First-principles data

compound, symmetry, theory, γ_el [mJ/(mol K²)]
Fe2Al, No. 140, PBEsol+DMFT, 87.90